First-principles data

r2SCAN+rVV10 run on barium oxide (P6₃/mmc) finished: volume of the conventional unit cell = 98.20 Å³, number of atoms in the cell = 4
r2SCAN+U run on ZnV3O8 (C2/c) finished: cell volume = 1186 Å³, number of formula units Z = 8